Simulation summary

When Ba5Ga2 [Ibam, orthorhombic] is calculated with r²SCAN+rVV10, the magnetic moment is 0.00 μB per formula unit.

We ran PBEsol on calcite-type FeBO3 (remark: in its own antiferromagnetic order) and found that its magnetic moment per formula unit is 0.00 μB.